DFT results

Sn2AuLa8 [C2/m] was studied in r²SCAN, where its electric field gradient Vzz at Sn equals 5.96 ×10²¹ V/m² and its Sn quadrupolar asymmetry parameter ηQ equals 0.48.